1. tetragonal Nb2Ti [I4/mmm]: r2SCAN meta-GGA real relative permittivity (n² − k²) at 633 nm -6.6, imaginary part of the dielectric function at 633 nm 17
2. Y8GeTe4Se3 [R-3m]: r²SCAN+rVV10 real relative permittivity (n² − k²) at 633 nm 0.86, imaginary part of the dielectric function at 633 nm 6.2
3. Y6PN2S3 [C2/m]: r2SCAN meta-GGA real relative permittivity (n² − k²) at 633 nm -0.84, imaginary part of the dielectric function at 633 nm 2.7
4. hexagonal NiPtSn2Zn3 [P63/mmc]: r2SCAN meta-GGA real relative permittivity (n² − k²) at 633 nm 0.23, imaginary part of the dielectric function at 633 nm 19
5. tetragonal CoGeIrTi [I-4m2]: r2SCAN meta-GGA real relative permittivity (n² − k²) at 633 nm 13, imaginary part of the dielectric function at 633 nm 29
6. orthorhombic Au2Mg3Zn2 [Cmmm]: r2SCAN meta-GGA real relative permittivity (n² − k²) at 633 nm -22, imaginary part of the dielectric function at 633 nm 16
7. orthorhombic AuBa3Pd [Amm2]: r2SCAN meta-GGA real relative permittivity (n² − k²) at 633 nm -2.7, imaginary part of the dielectric function at 633 nm 9.0
8. Cu5Zn4Al [P4/mmm]: r2SCAN meta-GGA real relative permittivity (n² − k²) at 633 nm -6.8, imaginary part of the dielectric function at 633 nm 4.9
9. trigonal Al6Mg2Pt [P-3m1]: r2SCAN meta-GGA real relative permittivity (n² − k²) at 633 nm -13, imaginary part of the dielectric function at 633 nm 32
10. tetragonal Ga4Ir5Sc [P4/mmm]: r2SCAN meta-GGA real relative permittivity (n² − k²) at 633 nm 3.2, imaginary part of the dielectric function at 633 nm 13
11. hexagonal Au2LaZn3 [P6/mmm]: r2SCAN meta-GGA real relative permittivity (n² − k²) at 633 nm -11, imaginary part of the dielectric function at 633 nm 15
12. orthorhombic Bi2TeY3 [Immm]: r²SCAN+rVV10 real relative permittivity (n² − k²) at 633 nm 11, imaginary part of the dielectric function at 633 nm 8.0
13. PtAlO2 [R-3m]: r2SCAN meta-GGA real relative permittivity (n² − k²) at 633 nm -0.21, imaginary part of the dielectric function at 633 nm 3.5
14. monoclinic Au5Sc [C2/m]: r2SCAN meta-GGA real relative permittivity (n² − k²) at 633 nm -3.6, imaginary part of the dielectric function at 633 nm 14
15. hexagonal Al3In2SnSr5 [P-6m2]: r2SCAN meta-GGA real relative permittivity (n² − k²) at 633 nm 0.36, imaginary part of the dielectric function at 633 nm 19
16. rock-salt AsCe: r²SCAN+rVV10 real relative permittivity (n² − k²) at 633 nm 11, imaginary part of the dielectric function at 633 nm 9.2
17. monoclinic InMg11Y [C2/m]: r2SCAN meta-GGA real relative permittivity (n² − k²) at 633 nm -25, imaginary part of the dielectric function at 633 nm 24
18. orthorhombic BCoNi2 [Cmcm]: r2SCAN meta-GGA real relative permittivity (n² − k²) at 633 nm -8.8, imaginary part of the dielectric function at 633 nm 19
19. hexagonal AgIn3La3Pd2 [P-62m]: r2SCAN meta-GGA real relative permittivity (n² − k²) at 633 nm -1.6, imaginary part of the dielectric function at 633 nm 21
20. tetragonal Nb5Sb2Ta [P-4m2]: r2SCAN meta-GGA real relative permittivity (n² − k²) at 633 nm 6.4, imaginary part of the dielectric function at 633 nm 27
21. tetragonal HfMoTiZn [P4mm]: r2SCAN meta-GGA real relative permittivity (n² − k²) at 633 nm 3.5, imaginary part of the dielectric function at 633 nm 16
22. LiBa2OsO6 [Fm-3m]: r2SCAN meta-GGA real relative permittivity (n² − k²) at 633 nm 8.1, imaginary part of the dielectric function at 633 nm 0.61
23. tetragonal La2NSnY [P4/mmm]: r²SCAN+rVV10 real relative permittivity (n² − k²) at 633 nm 4.4, imaginary part of the dielectric function at 633 nm 9.7
24. orthorhombic As2CuSr [Cmcm]: r2SCAN meta-GGA real relative permittivity (n² − k²) at 633 nm 1.1, imaginary part of the dielectric function at 633 nm 6.8
25. tetragonal Ca3HfPt4 [P4/mmm]: r2SCAN meta-GGA real relative permittivity (n² − k²) at 633 nm -12, imaginary part of the dielectric function at 633 nm 13
26. orthorhombic LaN2Nb [Pnma]: r2SCAN meta-GGA real relative permittivity (n² − k²) at 633 nm 0.35, imaginary part of the dielectric function at 633 nm 9.6
27. orthorhombic GaPtScZr [Amm2]: r2SCAN meta-GGA real relative permittivity (n² − k²) at 633 nm -0.84, imaginary part of the dielectric function at 633 nm 20
28. monoclinic Al2La3Mg4 [C2/m]: r2SCAN meta-GGA real relative permittivity (n² − k²) at 633 nm -5.6, imaginary part of the dielectric function at 633 nm 23
29. tetragonal IrTa2V [P42/mmc]: r2SCAN meta-GGA real relative permittivity (n² − k²) at 633 nm 0.11, imaginary part of the dielectric function at 633 nm 41
30. cubic CrGa2Ir [Fm-3m]: r2SCAN meta-GGA real relative permittivity (n² − k²) at 633 nm 4.1, imaginary part of the dielectric function at 633 nm 16
31. tetragonal CuZr3 [P4/mmm]: r2SCAN meta-GGA real relative permittivity (n² − k²) at 633 nm -9.1, imaginary part of the dielectric function at 633 nm 22
32. orthorhombic La2Ru5Si4 [Fmmm]: r2SCAN meta-GGA real relative permittivity (n² − k²) at 633 nm 6.2, imaginary part of the dielectric function at 633 nm 18